Simulation summary

r2SCAN gives SrCu4Al4 [I4/m] a CIELAB lightness L* of 84, a CIELAB a* of -1, a CIE 1976 b* coordinate of 2 and a colour coordinate C* (CIELAB) of 2.